DFT results

We ran r2SCAN shifted to the HSE06 gap+SOC on SrBi2SnO6 [R3] and found that its onset of direct absorption at 1 per μm is 3.54 eV, its theoretical onset above band gap is 0.01 eV, its onset of direct absorption at 10 per μm is 3.59 eV, its direct absorption at 589 nm is 0.00 per μm and its efficiency of an ideal solar cell 0.5 μm thick by direct absorption is 1.1 %.